Calculated properties

AM05 predicts that spinel cadmium chromium selenide has an elastic constant C33 of 95.7 GPa, an elastic constant C44 of 33.5 GPa and an elastic constant C66 of 33.5 GPa.